DFT results

barium indium manganese oxide (Ba2InMnO5) (Ima2) by PBE+U -> unit cell volume 578.2 Å³, number of atoms in the cell 36
TaNbCo3Cu3 intermetallic (P-6m2) by DFT-PBEsol -> unit cell volume (8 atoms) 97.54 Å³, volume per atom 12.19 Å³
CdCl2 (R-3m) by PET-OMat-S+D3(BJ) (machine-learned potential) -> unit cell volume (hexagonal axes) 226.8 Å³, number of formula units Z 3, volume per atom 25.20 Å³
scandium gallium oxide (Sc3GaO6) (R3) by PET-OMAD-S (machine-learned potential) -> unit cell volume (hexagonal axes) 331.7 Å³, number of formula units Z 3